compound & symmetry & theory & mean on site force constant (Cu) [N/m] & mean on site force constant (Cr) [N/m] & mean on site force constant (Sn) [N/m] & mean on site force constant (S) [N/m] \\
\hline
CuCrSnS$_4$ & Imma & DFT-r2SCAN & 61 & 182 & 183 & 147 \\